Calculated properties

1. Ca4P2O(001) with a Nb(110) overlayer, fit 2: r2SCAN+rVV10 shortest film–substrate distance 2.65 Å, interface dipole potential 2.77 eV
2. Na2LiScF6 (P21/c): DFT (r2SCAN) Li quadrupolar coupling magnitude 0.023 MHz, highest-frequency Li NQR line 0.012 MHz, electric field gradient Vzz at Sc 0.70 ×10²¹ V/m², quadrupole asymmetry parameter for scandium 0.54, Sc quadrupolar coupling magnitude 3.72 MHz, highest-frequency Sc NQR line 0.773 MHz
3. NiTe4O12 (P1): r2SCAN+U shifted to the HSE06 gap RI at 589 nm (vibration direction 46° from b) 2.49, refractive index at 589 nm for light polarized at 20° to a 2.57, 589 nm refractive index for polarization 35° off the c-axis 3.01
4. LaMnCo2 (R-3m): DFT (r2SCAN) electric field gradient Vzz at La -13.7 ×10²¹ V/m², quadrupole asymmetry parameter for lanthanum 0.00, La quadrupolar coupling magnitude 68.3 MHz, highest-frequency La NQR line 14.6 MHz, electric field gradient Vzz at Mn 10.3 ×10²¹ V/m², quadrupole asymmetry parameter for manganese 0.00
5. Cu2MgSiSeS3 (Cm), electrons: HSE06 with spin–orbit coupling (PF/τ)_max (300 K, abs(S) ≥ 100 μV/K) 2.0 ×10¹⁰ W/(m K² s), (PF/τ)_max (600 K, abs(S) ≥ 100 μV/K) 27 ×10¹⁰ W/(m K² s)
6. Au3In (I4/mmm): DFT (r2SCAN) formation enthalpy -0.1 eV per atom
7. Cu2ZnGeSe4 (I-4): r2SCAN with spin–orbit coupling valence-band spin-orbit splitting ΔSO 0.15 eV, hole-band spin splitting 0.00 meV, valence-band spin-splitting constant 0.13 eV Å, spin-orbit-induced spin splitting in the conduction band 0.00 meV, k-linear conduction-band spin-splitting coefficient 0.15 eV Å
8. alpha-Sr3(PO4)2, hole self-trapping: DFT (r2SCAN) self-trapping energy EST 0.99 eV, trap level above the valence band edge 2.85 eV, energy cost of the lattice distortion 1.86 eV, hopping energy barrier E_hop 0.06 eV